Simulation summary

Compound, Space group, Functional, Cell volume V (16 atoms) [Å³]
Ta3Al, "Cmcm, #63", PET-OMAD-S (machine-learned potential), 273.1